Simulation summary

1. Ba6Y2Fe4O15 (space group P2/c): r2SCAN+U cell volume (54 atoms) 889.9 Å³
2. Al8BeZn15Cu8S32 (space group I-4, no. 82): B3LYP cell volume (Z = 2) 2543 Å³
3. ordered NaO3I0.5Br0.5 (space group Cm, no. 8): PBEsol cell volume 420.1 Å³, number of atoms in the cell 20, volume per atom 21.01 Å³
4. AlMg3Sc4 (space group R-3m, no. 166): r²SCAN cell volume (hexagonal axes, Z = 3) 529.0 Å³, volume per atom 22.04 Å³
5. Ni4GeSi3 (space group R3): PBE cell volume (hexagonal axes, 24 atoms) 287.7 Å³
6. TcCoLaO6 (space group P312, no. 149): r2SCAN+U cell volume 113.4 Å³, number of formula units Z 1
7. Sc4CaO6 (space group Cmcm, no. 63): r2SCAN+rVV10 cell volume 506.0 Å³, number of formula units Z 4
8. SnCu4Mg3 (space group I4/mmm, no. 139): LDA cell volume (16 atoms) 240.2 Å³, volume per atom 15.02 Å³
9. cubic KTO: LDA cell volume 61.09 Å³, number of atoms in the cell 5
10. RuMoNb2 (space group Fm-3m, no. 225): AM05 cell volume 252.8 Å³, number of atoms in the cell 16, volume per atom 15.80 Å³
11. LaSr2P2H (space group P-3m1, no. 164): HSE06 cell volume 161.6 Å³, number of formula units Z 1, volume per atom 26.93 Å³
12. Sr2TiFeO6 (space group Fm-3m): PBEsol cell volume (Z = 4) 442.4 Å³, volume per atom 11.06 Å³
13. monoclinic sodium azide: HSE06 cell volume 118.9 Å³, number of formula units Z 2
14. Cu9Na (space group P-3, no. 147): r2SCAN+rVV10 cell volume (Z = 3) 440.4 Å³, volume per atom 14.68 Å³
15. HfOI2 (space group R3m, no. 160): rev-vdW-DF2 cell volume (hexagonal axes) 285.0 Å³, number of atoms in the cell 12, volume per atom 23.75 Å³
16. cadmium telluride (CdTe) (space group Pbca, no. 61): HSE06 cell volume 596.3 Å³, number of atoms in the cell 16
17. Y3Te4 (space group R-3m, no. 166): vdW-DF-cx cell volume (hexagonal axes) 664.9 Å³, number of atoms in the cell 21
18. MnSrO2 (space group Pca2_1, no. 29): r²SCAN cell volume (Z = 4) 242.4 Å³
19. ordered Ga0.5Al0.5Se0.5S0.5 (space group P3m1, no. 156): PET-OMAD-S+D3(BJ) (machine-learned potential) cell volume (4 atoms) 85.99 Å³
20. Al5NPSb3 (space group Cm, no. 8): SevenNet-l3i5 (machine-learned potential) (remark: doubtful: it relaxed to a cell whose proportions differ from the given one's by over 8%) cell volume (20 atoms) 454.1 Å³
21. CoFe4P4 (space group Cm, no. 8): r²SCAN cell volume (18 atoms) 227.7 Å³
22. Ru2Mo (space group C2/m, no. 12): PET-OMat-S (machine-learned potential) cell volume (12 atoms) 173.2 Å³
23. InGa3Se4 (space group P3m1): PBE+D3(BJ) cell volume 205.5 Å³, number of formula units Z 1
24. InAu2Zr2 (space group P4/mbm, no. 127): r²SCAN cell volume (Z = 2) 206.1 Å³